Simulation summary

Compound & Space group & Functional & Result \\
\hline
CdZnO2 & R3m & PBE & unit cell volume (hexagonal axes) 175.3 Å³; number of atoms in the cell 12 \\
TaZn2 & Fd-3m & PBE & conventional cell volume 358.2 Å³; number of formula units Z 8 \\
Ba6SiGeO10 & I-42m & PBE & unit cell volume 646.3 Å³; number of formula units Z 2 \\
Hg2Ge2P3As & C2 & HSEsol & conventional cell volume 357.1 Å³; number of formula units Z 2; volume per atom 22.32 Å³ \\